DFT results

C18H4N2O4 (space group P21/c); r2SCAN+rVV10; mean Bader atomic volume of carbon: 9.1 Å³; mean Bader atomic volume of hydrogen: 5.8 Å³; mean Bader atomic volume of oxygen: 17.0 Å³; mean Bader atomic volume of nitrogen: 23.0 Å³
Cr2Ti2C3 (space group C2/m, #12); r²SCAN; heat of formation: -0.54 eV/atom